Ba2SrSiCl2 in Immm by rVV10 => volume of the conventional unit cell 407.1 Å³, number of formula units Z 2
GaAlO₃ in No. 148 by r²SCAN+D3(BJ)-ATM => unit cell volume (hexagonal axes, Z = 6) 270.3 Å³
Li₂AlGaTe₄ in No. 82 by PET-OMAD-S (machine-learned potential) => unit cell volume 469.9 Å³, number of formula units Z 2
MnAl₂Sb₂(PO₄)₆ in No. 148 by r²SCAN+U => volume of the conventional unit cell (hexagonal axes, Z = 3) 1272 Å³
B2 NiSi by PBEsol => volume of the unit cell (Z = 1) 22.08 Å³
GaAl₃P₂Sb₂ in No. 160 by PET-MAD-S 1.6 (machine-learned potential) => volume of the conventional unit cell (hexagonal axes, 24 atoms) 593.9 Å³
B₄Al₄NP₇ in No. 8 by PBE+D3(BJ) => cell volume V 462.1 Å³, number of atoms in the cell 32
Fe₇Cu in No. 225 by SevenNet-l3i5 (machine-learned potential) => cell volume (Z = 4) 382.0 Å³
Pd₂PtAu in No. 166 by r2SCAN => unit-cell volume (hexagonal axes) 187.7 Å³, number of atoms in the cell 12
C₁₀H₉Cl₄N₃Pt in No. 11 by r²SCAN+rVV10 => unit cell volume 635.6 Å³, number of formula units Z 2, volume per atom 11.77 Å³
FeNiSi₄ in No. 123 by r2SCAN => unit cell volume 76.43 Å³, number of atoms in the cell 6, volume per atom 12.74 Å³
rhombohedral Sb in R-3m by r²SCAN+rVV10 => conventional cell volume (hexagonal axes) 184.0 Å³, number of atoms in the cell 6, volume per atom 30.66 Å³
beta-tridymite SiO₂ in No. 194 by rigid-ion Morse (force field) => unit-cell volume (12 atoms) 204.1 Å³, volume per atom 17.01 Å³
Cu2SnSeTe2 in Cmc21 by r²SCAN+rVV10 => cell volume V (24 atoms) 634.6 Å³
Lu₅Si₃ in No. 193 by r2SCAN => conventional cell volume (16 atoms) 357.9 Å³
Sr₂Pd₃Ge in No. 166 by HSE06 => unit cell volume (hexagonal axes) 369.8 Å³, number of atoms in the cell 18, volume per atom 20.55 Å³
chalcopyrite AgInSe2 in I-42d by HSE06 => unit-cell volume (16 atoms) 452.5 Å³
Hf₄CP in No. 109 by r2SCAN => cell volume V 448.5 Å³, number of formula units Z 4
BaTeSe in No. 44 by PET-MAD-S 1.6 (machine-learned potential) => cell volume 432.9 Å³, number of atoms in the cell 12, volume per atom 36.07 Å³
Cs2KInI6 in Fm-3m by PBE => unit-cell volume (Z = 4) 1927 Å³, volume per atom 48.16 Å³
ScGaN2 in P3m1 by PET-OMat-S (machine-learned potential) => unit cell volume 52.92 Å³, number of formula units Z 1
BaAl2Te4 in P4/nbm by HSEsol => volume of the unit cell 478.5 Å³, number of atoms in the cell 14
C₂H₅N₁₁O₂ in No. 2 by PET-OMat-S+D3(BJ) (machine-learned potential) => volume of the unit cell 424.2 Å³, number of formula units Z 2
Zn₂ZrSn₃O₁₀ in No. 8 by PBEsol => unit cell volume (32 atoms) 423.8 Å³, volume per atom 13.24 Å³